DFT results

When Y2InN3 (space group No. 12) is calculated with PET-OMat-S (machine-learned potential), the volume of the unit cell is 341.0 Å³ and the number of formula units Z is 4. We ran DFT (r2SCAN) on Rb5GdO4 (space group No. 119) and found that its unit cell volume is 549.4 Å³ and its number of formula units Z is 2. We ran DFT (r2SCAN) on Al2Sn (space group I4/mmm) and found that its cell volume V (Z = 2) is 119.8 Å³ and its volume per atom is 19.96 Å³. When Nb5Ge (space group No. 189) is calculated with r²SCAN+rVV10, the cell volume V (Z = 1) is 105.8 Å³ and the volume per atom is 17.63 Å³. We ran BEEF-vdW on lanthanum polonide (space group No. 225) and found that its unit cell volume (8 atoms) is 299.6 Å³ and its volume per atom is 37.45 Å³. We ran DFT (r2SCAN) on CuNi3O6 (space group Cmmm) and found that its conventional cell volume (Z = 2) is 181.8 Å³ and its volume per atom is 9.090 Å³. We ran optB88-vdW on K2CdPb (space group No. 63) and found that its conventional cell volume is 605.1 Å³ and its number of atoms in the cell is 16. We ran DFT (r2SCAN) on In2GaP2As (space group No. 156) and found that its cell volume V is 148.5 Å³ and its number of atoms in the cell is 6. When Fe7Ge4 (space group No. 187) is calculated with DFT (r2SCAN) (remark: doubtful), the volume of the unit cell is 144.4 Å³ and the number of atoms in the cell is 11. We ran r²SCAN+rVV10 on Sc3AlO (space group No. 221) and found that its unit cell volume is 82.96 Å³ and its number of formula units Z is 1. We ran MACE-MPA-0 (machine-learned potential) on Pb2TiHfO6 (space group No. 123) and found that its unit cell volume is 135.1 Å³ and its number of formula units Z is 1. When HfIr2Cu (space group No. 123) is calculated with DFT (r2SCAN), the volume of the conventional unit cell (4 atoms) is 59.37 Å³. We ran DFT (r2SCAN) on FePdSi (space group Pnma) and found that its unit cell volume is 156.4 Å³ and its number of atoms in the cell is 12. When In2TeS (space group No. 166) is calculated with DFT (r2SCAN), the cell volume V (hexagonal axes) is 314.3 Å³, the number of formula units Z is 3 and the volume per atom is 26.19 Å³. We ran vdW-DF-cx on FePt2Co (space group Pmmm) and found that its conventional cell volume is 53.55 Å³ and its number of formula units Z is 1. When CdZn5STe4Se (space group No. 8) is calculated with DFT (r2SCAN), the unit-cell volume (Z = 2) is 646.3 Å³.